BaInVF₆ in P3m1 by r²SCAN+U -> root-mean-square displacement of barium along the c axis at 298 K 0.108 Å, r.m.s. amplitude of thermal vibration of Ba transverse to the c-axis at T = 298 K 0.126 Å, root-mean-square displacement of indium along the c axis at 298 K 0.209 Å, r.m.s. amplitude of thermal vibration of In transverse to the c-axis at T = 298 K 0.143 Å, root-mean-square displacement of vanadium along the c axis at 298 K 0.112 Å, r.m.s. amplitude of thermal vibration of V transverse to the c-axis at T = 298 K 0.090 Å
ZrNiAl₄ in Cmcm by r2SCAN -> Re(ε) at 633 nm 6.9, imaginary permittivity ε″ at 633 nm 27
NaZnP in P4/nmm by r²SCAN + spin-orbit coupling (remark: The undoped crystal's own electrons and holes change the coefficient by 10 μV/K or more up to 10¹⁸ per cm³ at 900 K, and the second set's often at heavier doping and lower temperature too. Those values hang on the gap, and on giving electrons and holes the same relaxation time. r2SCAN usually makes a gap too narrow. HSE06 gives these bands a gap of 1.75 eV) -> intrinsic a-axis conductivity normalised by the relaxation time τ at 600 K 0.00014 ×10¹⁸ per Ω m s, intrinsic a-axis conductivity normalised by the relaxation time τ at 900 K 0.013 ×10¹⁸ per Ω m s, undoped conductivity σ along lattice vector c divided by scattering time τ at 600 K 7e-06 ×10¹⁸ per Ω m s, undoped conductivity σ along lattice vector c divided by scattering time τ at 900 K 0.00048 ×10¹⁸ per Ω m s
Na₂ZrGeSe₄ in P2/m by r2SCAN -> 4d orbital population per Zr atom (occupied states) 2.6, 4s orbital population per Ge atom (occupied states) 1.9, Ge 4s-band center vs. VBM (occupied states) -6.64 eV, 4p orbital population per Ge atom (occupied states) 1.9, 4p orbital population per Se atom (occupied states) 4.8, Se 4p-band center vs. VBM (occupied states) -2.88 eV
WCrP2 in Imm2 by r2SCAN -> magnitude of ms(Cr) with SOC 2.10 μB
Zn(NH₃)₂(NH₂)Br in P2₁/c by r²SCAN+rVV10 -> main component Vzz of the EFG tensor at Zn -6.59 ×10²¹ V/m², quadrupole asymmetry parameter for zinc 0.26, absolute value of the nuclear quadrupole coupling constant of zinc 19.4 MHz, highest ν_NQR(Zn) 5.76 MHz, main component Vzz of the EFG tensor at Br -3.07 ×10²¹ V/m², quadrupole asymmetry parameter for bromine 0.56
ordered Rb₀.₅K₀.₅ScS₂ in P-6m2 by HSE06 -> calculated smallest direct band-gap energy Eg,dir 3.71 eV, calculated SOC-corrected band gap 2.81 eV
TiMn2Ga in Fm-3m, +2.4% biaxial strain in the (001) plane by r2SCAN (remark: doubtful) -> DOS near EF (about ±0.2 eV) 0.722 states/eV per atom, Fermi velocity averaged over the Fermi surface 4.053 10⁵ m/s, near-EF spin polarization -30.09 %, highest spin moment of any atom 3.351 μB, strain energy 6.489 meV atom⁻¹, half-trace of the in-plane stress tensor (compression negative) 3.045 GPa
TlGeF₃ in P1 by r²SCAN+rVV10 -> modulus of rigidity 6 GPa, modulus of elasticity 15 GPa
Sc6SnGe2Se3 in C2/m by r2SCAN -> NN Sc–Ge separation 2.70 Å, NN Sc–Se separation 2.73 Å, NN Sc–Sn separation 2.84 Å
LaMg₁₀Ag₂ in Fmmm by r2SCAN -> average Bader charge of La 1.09 e, average Bader charge of Ag -2.68 e
SmCo₂Al₈ in Pbam by r2SCAN -> modulus of rigidity 77.0 GPa, modulus of elasticity 188 GPa, Poisson's ratio 0.22, theoretical density 4.60 g/cm^3, incompressibility K 113 GPa, universal elastic anisotropy (AU) 0.10
Y₂PdGa in Amm2 by r2SCAN -> spectral width of the hyperbolic regime 0.00 eV, average interband dielectric loss factor ε″ over the 800–2500 nm band 39
La₂O₃ in Pnma by PBEsol -> calculated band gap 2.38 eV; vs measured: La2O3 (P-3m1): band gap = 5.7 eV
SnCoGe in F-43m by r2SCAN -> λe-ph 0.498, conduction-electron mean free path at 300 K 5.767 nm
Pb(111)–B-terminated MoB₂(0001) interface by r²SCAN+rVV10 -> reversible work per unit area to separate the interface into two free surfaces 1.47 J/m^2, effective work of adhesion min(W_sep, 2γ_metal) 0.93 J/m^2, contact angle θ 0 °, interfacial separation 2.60 Å
Ra₂TeF₂ in I4/mmm by HSE06 -> lattice parameter a 4.488 Å, unit-cell edge length c 14.49 Å, theoretical density 7.027 g/cm^3, mean distance to the closest neighbouring atom 2.945 Å, average distance from Te to its 20 nearest neighbors 4.116 Å
Tb₄Rh₇Sb₆ in Im-3m by r2SCAN -> formation energy from the elements -0.97 eV per atom
La8P4Se2S in C2/m, -0.8% uniaxial strain along [010] by PBEsol -> DOS near EF (about ±0.4 eV) 0.586 states/eV per atom, strain energy 0.908 meV atom⁻¹, longitudinal stress in uniaxial tension (+) or compression (−) -1.319 GPa
Fe3Ni12Pd in P4/mmm by r²SCAN + spin-orbit coupling -> spin contribution to the magnetization 1.19 T
V2Rh in C2/m by r2SCAN -> main component Vzz of the EFG tensor at Rh 6.62 ×10²¹ V/m², quadrupole asymmetry parameter for rhodium 0.07
Sc₃PdSe in Cmcm by r2SCAN -> C44 32.8 GPa, C55 36.3 GPa, C66 58.0 GPa
InGa₂P₃ in Imm2 by B1WC -> calculated band gap 2.10 eV
Fe₂VS₄ in P-1 by r2SCAN -> density of states at the Fermi energy 0.44 per eV per atom
Cu₂AsO₄ in P-1 by r2SCAN -> energy above the hull (EAH) 36 meV atom⁻¹, E_coh 4.11 eV per atom, theoretical density 4.99 g/cm^3
NiSiF₆ in P-31c by r²SCAN+U -> spacing between the uppermost valence band and the next one of like spin 0.00 eV
La3Ir2Cu3 in Cmcm by r2SCAN -> formation energy from the elements -0.44 eV per atom
Cd₄MnPd₅ in P4/mmm, opposite spins on successive (001) layers by r2SCAN (remark: doubtful: it includes the strain energy of another functional's geometry) -> energy referenced to the solution from a ferromagnetic initial guess 32.42 meV per Mn atom
B1 TbSb(111) slab, outermost layer half a layer of Sb, subsurface Tb by r²SCAN+rVV10 -> surface energy γ 1.68 J/m^2
Rh₆PtCu in C2/m by r2SCAN -> average Bader charge of Rh 0.01 e, average Bader charge of Pt -0.30 e, average Bader charge of Cu 0.24 e
W₆Mn₇ in R-3m by r2SCAN -> C11 351 GPa, C12 86.5 GPa, C13 94.1 GPa, C33 437 GPa, C44 114 GPa, C14 3.1 GPa
a-HfO₂, Mg in an interstitial position by HSE06 (remark: this method failed its lab check; a learned potential made the glass; the carrier often lies away from the defect) -> SD of the (+2/+1) level above EV over sites 0.16 eV, SD of the (+1/0) level above EV over sites 0.34 eV, SD of the (+2/0) level above EV over sites 0.23 eV